Computed values

formula & symmetry & case & method & remark & result \\
\hline
β-silicon nitride & - & nitrogen vacancy defect next to an oxygen-on-nitrogen substitution & HSE06 & the host may rearrange around O_N–v_N(-4); O_N–v_N(-4) may not be converged; the host may rearrange around O_N(-3); some electrons of O_N(-3) may be the host's own & binding energy (isolated defects minus complex) for (O(N)-Vac(N))⁴⁻ from O(N)³⁻ + Vac(N)⁻ 1.01 eV \\
barium chromate & Pnma & - & r2SCAN & has imaginary modes; without LO-TO splitting & highest-frequency Γ mode without LO–TO splitting 1005 cm-1 \\
Rb2MoCl4Br2 & I4/mmm & - & r2SCAN+rVV10 & - & highest spin moment of any atom 1.499 μ_B \\
GaVMoO6 & P42nm & - & r2SCAN+U & - & avg. Bader vol. (Ga) 7.0 Å^3; avg. Bader vol. (V) 6.9 Å^3; avg. Bader vol. (Mo) 9.3 Å^3; avg. Bader vol. (O) 11.6 Å^3 \\
Ti4C2BiS & P-6m2 & - & r2SCAN & - & ħω_p 4.10 eV; vF,rms 4.58 ×10⁵ m/s; ρ0λ product 15.6 ×10⁻¹⁶ Ω m²; smallest principal plasma frequency 2.35 eV; maximum plasma frequency 4.74 eV; ρλ along the most favorable axis 11.8 ×10⁻¹⁶ Ω m² \\
Er3CuSnS7 & P6_3 & (11-20) surface plane, terminated by a half layer of Cu2Sn2S2 over ErS2 & r2SCAN & - & γ_surf 0.83 J m-2 \\
Cs5BiMo4O16 & C2/c & oxygen vacancy defect, Wyckoff site 8f, x = 0.0, y = 0.08, z = 0.58, optimal growth conditions for forming this defect & r2SCAN with HSE06 band edges & further charges may be stable & ΔHf (EF = E_VBM + Eg/2) 0.54 eV \\
chromium trifluoride & R-3c & (11-20) surface plane, terminated by 2 F over F & r2SCAN+U & - & μ_loc (topmost Cr atoms) 2.24 μ_B \\